With r2SCAN+rVV10, we obtain for LaAg₃SnO₅ [P1] a unit cell volume (80 atoms) of 1202 Å³.
With MACE-MPA-0 (machine-learned potential), we obtain for HfZrSiGe [Pmma] (remark: doubtful) a unit cell volume of 148.2 Å³ and a number of formula units Z of 2.
Calculations on RbSn2P3O12 [R-3] with PBEsol yield a unit cell volume (hexagonal axes) of 1459 Å³, a number of atoms in the cell of 108 and a volume per atom of 13.51 Å³.
With r²SCAN, we obtain for BaSrPI [R3̄m] a unit cell volume (hexagonal axes, 24 atoms) of 905.5 Å³.
With PET-OMat-S+D3(BJ) (machine-learned potential), we obtain for YScAlInN₄ [P2/m] a unit cell volume of 92.62 Å³ and a number of formula units Z of 1.
Calculations on SrFe4Ge6 [I-42m] with r²SCAN yield a unit cell volume (22 atoms) of 359.0 Å³.
Calculations on Si₃TiO₈ [Cmmm] with SevenNet-0 (machine-learned potential) yield a unit cell volume (24 atoms) of 243.1 Å³ and a volume per atom of 10.13 Å³.
With r²SCAN, we obtain for MnAl₂SeS₃ [P1] a unit cell volume (7 atoms) of 158.3 Å³.
Calculations on LiInTe₂ [R3̄m] with PBEsol yield a unit cell volume (hexagonal axes, 12 atoms) of 315.0 Å³ and a volume per atom of 26.25 Å³.
With r2SCAN+D3(BJ), we obtain for In3GaSe3S [R3m] a unit cell volume (hexagonal axes, 24 atoms) of 659.1 Å³ and a volume per atom of 27.46 Å³.
Calculations on PbMgCd₂F₈ [P2/m] with r²SCAN yield a unit cell volume of 179.2 Å³ and a number of formula units Z of 1.
With PBE, we obtain for FeCo₇ [P4/mmm] a unit cell volume of 87.87 Å³ and a number of formula units Z of 1.
Calculations on Th4Ge3N2 [C2/m] with r²SCAN yield a unit cell volume (Z = 2) of 433.8 Å³.
Calculations on CaAgZnSi₂ [I4̄m2] with MACE-MPA-0 (machine-learned potential) yield a unit cell volume (Z = 2) of 187.3 Å³.
Calculations on Al₂S₃ [P3m1] with r²SCAN yield a unit cell volume (Z = 1) of 100.6 Å³ and a volume per atom of 20.13 Å³.
With SevenNet-l3i5 (machine-learned potential), we obtain for Fe₃Co₄Sn₂ [P3̄m1] a unit cell volume (9 atoms) of 119.1 Å³.